{"formula": "MgZr3Ti", "sg": "C2/m", "xc": "DFT-r2SCAN", "elastic constant C44 [GPa]": 35.5, "elastic constant C55 [GPa]": 45.0, "elastic constant C66 [GPa]": 36.2, "elastic constant C15 [GPa]": -1.7, "elastic constant C25 [GPa]": -4.6, "elastic constant C35 [GPa]": 1.7}
{"formula": "BaSrIn2", "sg": "P4/mmm", "xc": "DFT-r2SCAN", "volume-normalized absorption cross section of a small nanosphere in water (400–700 nm) [μm²/μm³]": 29, "volume-normalized absorption cross section of a small nanosphere in water (700–1350 nm) [μm²/μm³]": 7.5}
{"formula": "Sr2MgRh4Sn3", "sg": "P-4m2", "xc": "DFT-r2SCAN", "minimum rhodium–tin bond distance d_min [Å]": 2.62, "minimum magnesium–rhodium bond distance d_min [Å]": 2.66, "minimum strontium–tin bond distance d_min [Å]": 3.42}
{"formula": "ZrSiN2O", "sg": "Cc", "xc": "DFT-r2SCAN", "remark": "without LO-TO splitting", "ω_max(Γ) [cm^-1]": 1032}
{"formula": "Y2ZrS5", "sg": "Pnma", "xc": "DFT-r2SCAN", "Bader volume averaged over Y sites [Å3]": 14.3, "Bader volume averaged over Zr sites [Å3]": 12.3, "Bader volume averaged over S sites [Å3]": 24.5}
{"formula": "Al4As2Se3", "sg": "Pnma", "xc": "r2SCAN+rVV10", "total magnetic moment per atom [μ_B/atom]": 0.00}
{"formula": "CeSb5", "sg": "C2/m", "xc": "BEEF-vdW", "density of states N(E) averaged over approximately E_F ± 0.4 eV [states/eV per atom]": 1.520}
{"formula": "LaOs2Si2", "sg": "I4/mmm", "xc": "DFT-r2SCAN", "λ_ep": 0.26, "percentage of the electron-phonon coupling constant λ from the three lowest branches [%]": 33, "critical temperature for superconductivity [K]": 0.00, "superconducting Tc from anisotropic theory [K]": 0.00, "electronic specific heat coefficient γ including electron-phonon enhancement [mJ/(K² mol of formula units)]": 5.9, "electronic density of states N(E_F) for both spin directions [per eV per atom]": 0.40}
{"formula": "Zr10Ga6C", "sg": "P-31m", "xc": "DFT-r2SCAN", "zirconium 4d occupation number per atom": 2.9, "band center ε_4d − E_F of occupied Zr states [eV]": -1.63, "gallium 4s occupation number per atom": 1.2, "band center ε_4s − E_F of occupied Ga states [eV]": -6.32, "gallium 4p occupation number per atom": 2.5, "band center ε_4p − E_F of occupied Ga states [eV]": -1.82}
{"formula": "PdAu4In2", "sg": "Cmmm", "xc": "G₀W₀@r2SCAN", "G0W0 electron lifetime at 2 eV [fs]": 12.2, "G0W0 electron inelastic mean free path at 2 eV [nm]": 13.7, "G0W0 electron inelastic mean free path at 5 eV [nm]": 3.6, "quasihole lifetime at 2 eV from one-shot GW [fs]": 13.2, "hot-hole inelastic mean free path λ_h at 2 eV from one-shot GW [nm]": 3.4}
{"formula": "SiO2 (silicon(IV) oxide)", "sg": "Ibam", "case": "-3.6% axial strain along [100] at fixed cross-section", "experimental value": "unstrained SiO2 (amorphous): electronic permittivity 2.25; unstrained SiO2 (cristobalite): refractive index 1.487 (at 589 nm)", "xc": "r2SCAN+D4", "average high-frequency dielectric constant": 2.396, "polarization-averaged long-wavelength refractive index": 1.548}
{"formula": "LiVN2(021) slab", "sg": "Pna21", "xc": "DFT-r2SCAN", "remark": "may be polar", "surface energy σ [J/m2]": 1.66}
{"formula": "MgZn3Se2STe", "sg": "Pm", "xc": "DFT-r2SCAN", "average distance between Se and its 4 nearest neighbours [Å]": 2.498, "average distance between S and its 4 nearest neighbours [Å]": 2.418}
{"formula": "MoWAg2CuAl3", "sg": "P4mm", "case": "1 + 1 superlattice", "xc": "DFT-HSE06", "computed E_g [eV]": 0.00}
{"formula": "Fe3Co", "sg": "Cmcm", "xc": "DFT-r2SCAN", "L* value": 78, "CIE a*": 0.00, "yellowness (b*)": 2, "C* (CIELAB color)": 2}
{"formula": "C14H16O4", "sg": "P-1", "xc": "r2SCAN+rVV10", "carbon 2p occupation number per atom": 2.7, "occupied C 2p band center relative to the valence band maximum [eV]": -5.57, "hydrogen 1s occupation number per atom": 0.6, "occupied H 1s band center relative to the valence band maximum [eV]": -5.77, "oxygen 2p occupation number per atom": 4.4, "occupied O 2p band center relative to the valence band maximum [eV]": -4.89}
{"formula": "Pd2AuZn3", "sg": "P4/mmm", "case": "+0.5% biaxial strain parallel to (001)", "xc": "DFT-PBEsol", "wavenumber of the lowest-lying optical phonon at the Brillouin zone centre (negative if imaginary) [cm^-1]": 62.51}
{"formula": "Ge3SiS8", "sg": "P-42m", "case": "bands: hse06, direction: fastest, kelvin: 300, field: 100, length: 50, deformation: 0.5", "xc": "ensemble Monte Carlo (on r2SCAN's valleys corrected by HSE06, with an input set by hand)", "remark": "with an input chosen by hand", "electron v_d,max [10⁷ cm/s]": 1.28, "applied field needed to bring electrons to 90% of their highest drift velocity [kV/cm]": 81, "drop in electron drift velocity from its peak to its value at twice the peak field [%]": 8, "electron drift velocity v_d at E = 100 kV/cm [10⁷ cm/s]": 1.24, "ensemble-averaged electron energy at a field strength of 100 kV/cm [eV]": 0.133, "electron v_avg from x = 0 to 50 nm under an applied field of 100 kV/cm [10⁷ cm/s]": 1.25}
{"formula": "SrNiIn2", "sg": "Cmcm", "xc": "DFT-r2SCAN", "main component V_zz of the EFG tensor at Sr [×10²¹ V/m²]": 1.16, "asymmetry parameter of the electric field gradient at Sr": 0.39, "magnitude of the Sr quadrupole coupling constant [MHz]": 8.59, "highest-frequency Sr NQR line [MHz]": 1.41, "main component V_zz of the EFG tensor at Ni [×10²¹ V/m²]": -0.62, "asymmetry parameter of the electric field gradient at Ni": 0.52}
{"formula": "Sr2InTaO6", "sg": "Fm-3m", "case": "holes", "xc": "r2SCAN + spin-orbit coupling", "300 K Seebeck coefficient when doped to 1e+18 carriers per cubic centimeter [μV K⁻¹]": 732, "300 K Seebeck coefficient when doped to 1e+19 carriers per cubic centimeter [μV K⁻¹]": 534, "300 K Seebeck coefficient when doped to 1e+20 carriers per cubic centimeter [μV K⁻¹]": 338, "300 K Seebeck coefficient when doped to 1e+21 carriers per cubic centimeter [μV K⁻¹]": 162}
{"formula": "Hf2TaCo2", "sg": "Immm", "xc": "DFT-r2SCAN", "computed E_g^SOC [eV]": 0.00}
{"formula": "Pb2Ge3HgTe6", "sg": "C2/m", "case": "on the lattice of Pb2Sn3HgTe6", "xc": "DFT-PBEsol", "density of states N(E) averaged over approximately E_F ± 0.4 eV [states/eV per atom]": 0.364}
{"formula": "CmWN3", "sg": "Ama2", "xc": "DFT-r2SCAN", "computed E_g [eV]": 1.53}
{"formula": "Ti4WV3C4", "sg": "R3m", "xc": "DFT-r2SCAN", "ρ_calc [g/cm³]": 6.570, "average distance from each atom to its closest neighbor [Å]": 2.047, "lattice parameter a [Å]": 5.947, "unit-cell parameter c [Å]": 14.26, "mean bond length between the W site and its 3 nearest neighbours [Å]": 2.136}